Formula, Symmetry, Case, Method, Remark, Result
cubic Sc2CoPd, Fm-3m, -, r2SCAN, -, mean Bader charge (Sc) 1.53 e; mean Bader charge (Co) -1.19 e; mean Bader charge (Pd) -1.87 e
tetragonal lanthanum vanadate, -, Zr dopant on a La site, r2SCAN with HSE06 band edges, further charges may be stable, emission width at 300 K (hole capture at charge 0) 0.74 eV
Rb3LaSb2O8, P-3m1, -, r2SCAN, -, field gradient Vzz (La) -3.39 ×10²¹ V/m²; field gradient's asymmetry (La) 0.00; quadrupole coupling size (La) 16.9 MHz; highest NQR line (La) 3.62 MHz; field gradient Vzz (Sb) -13.0 ×10²¹ V/m²; field gradient's asymmetry (Sb) 0.00
C14H12N4O3, P-1, -, r2SCAN+rVV10, -, hole mass (at 18° from a) 3.4 m_e; hole mass (at 19° from the normal to the ac plane) 7.4 m_e